{"compound": "FeTa4SiB2", "space_group": "I4/mcm, #140", "method": "r2SCAN", "E_form [eV/atom]": -0.69}